First-principles data

With DFT-PBE, we obtain for orthorhombic Ca2CdSb2 in Pnma, #62 a unit cell volume (20 atoms) of 605.0 Å³ and a volume per atom of 30.25 Å³.
Calculations on cubic AlCGd3 in Pm-3m, #221 with HSEsol yield a unit cell volume of 118.7 Å³ and a number of formula units Z of 1.
With DFT-r2SCAN, we obtain for Ti6BAs2 in P-62m a unit cell volume (Z = 1) of 133.0 Å³.
Calculations on tetragonal AuMg2Ni in P4/mmm, #123 with DFT-r2SCAN yield a unit cell volume of 62.56 Å³, a number of atoms in the cell of 4 and a volume per atom of 15.64 Å³.
With DFT-PBEsol, we obtain for hexagonal B6LuMgSc in P-6m2, #187 a unit cell volume (9 atoms) of 90.82 Å³.
With AM05, we obtain for hexagonal GeIr3Si2Ti3 in P-62m, #189 a unit cell volume of 130.9 Å³ and a number of formula units Z of 1.
Calculations on Mo3Pb in Pm-3n with N12 yield a unit cell volume (Z = 2) of 135.6 Å³.
With MACE-MPA-0 (machine-learned potential), we obtain for monoclinic CdGa4O7 in C2/c, #15 a unit cell volume of 664.5 Å³, a number of formula units Z of 4 and a volume per atom of 13.84 Å³.